Computed values

| compound | symmetry | method | colour CIELAB (L*) | colour CIELAB (a*) | colour CIELAB (b*) | colour CIELAB (C*) |
|---|---|---|---|---|---|---|
| BaAg2Ga2 | No. 129 | r2SCAN | 86 | -4 | 5 | 6 |
| W2Rh2Pt | No. 15 | r2SCAN | 82 | 0.00 | 0.00 | 0.00 |
| Pd2HfSb | No. 123 | r2SCAN | 79 | 1 | 7 | 8 |
| BaAg3Ga2 | No. 191 | r2SCAN | 87 | 0.00 | 2 | 2 |
| Y2Pt3Al4Si | No. 115 | r2SCAN | 79 | -1 | 7 | 7 |
| La2PdPtGe4 | No. 38 | r2SCAN | 75 | -1 | 3 | 3 |
| Mg2NiCu | Fm-3m | r2SCAN | 85 | -5 | -2 | 5 |
| Cu2TiGa | Fm-3m | r2SCAN | 68 | 4 | 2 | 4 |
| MnZn3 | No. 194 | r2SCAN | 76 | 4 | -4 | 6 |
| HfAu | No. 129 | r2SCAN | 75 | 0.00 | -5 | 5 |
| TiNb2Ge2 | No. 127 | r2SCAN | 76 | 4 | 2 | 4 |
| Ba3Ag2Ga4 | No. 12 | r2SCAN | 77 | 0.00 | 23 | 23 |